DFT results

Ag3P11 (Cm, no. 8) by r2SCAN meta-GGA → powder d 28.0 pm/V, largest d with pump and harmonic polarised alike 42.1 pm/V, Miller ratio 0.032 pm/V
BiScSe3 (R3m, no. 160) by r2SCAN meta-GGA → powder d 72.3 pm/V, largest d with pump and harmonic polarised alike 136 pm/V, Miller ratio 0.084 pm/V
Ta2O5 (C2, no. 5) by r2SCAN meta-GGA → powder d 4.95 pm/V, largest d with pump and harmonic polarised alike 7.70 pm/V, Miller ratio 0.055 pm/V
La3ZnAlS7 (P63, no. 173) by r2SCAN meta-GGA → powder d 2.62 pm/V, largest d with pump and harmonic polarised alike 3.00 pm/V, Miller ratio 0.019 pm/V
SrNb6O16 (Amm2, no. 38) by r2SCAN meta-GGA → powder d 1.57 pm/V, largest d with pump and harmonic polarised alike 2.41 pm/V, Miller ratio 0.015 pm/V
CaY4Si3O13 (P63, no. 173) by r2SCAN meta-GGA → powder d 0.12 pm/V, largest d with pump and harmonic polarised alike 0.28 pm/V, Miller ratio 0.009 pm/V
BaSi2P2 (P42mc, no. 105) by r2SCAN meta-GGA → powder d 29.6 pm/V, largest d with pump and harmonic polarised alike 58.0 pm/V, Miller ratio 0.045 pm/V
Cu2InAlS4 (I-4, no. 82) by r2SCAN meta-GGA → powder d 13.2 pm/V, largest d with pump and harmonic polarised alike 18.0 pm/V, Miller ratio 0.064 pm/V
SrCa3Hf4O12 (Pm, no. 6) by r2SCAN meta-GGA → powder d 0.20 pm/V, largest d with pump and harmonic polarised alike 0.40 pm/V, Miller ratio 0.007 pm/V